Q: What does PBEsol give for HfRhCoAl (P4mm) (on the lattice of TiRhCoAl)?
A: The ρ<sub>0λ</sub> along c is 16.24 10⁻¹⁶ Ω m².

Q: What does PBEsol give for Zr2Si (I4/mcm)?
A: The ρ<sub>0λ</sub> along c is 12.26 10⁻¹⁶ Ω m².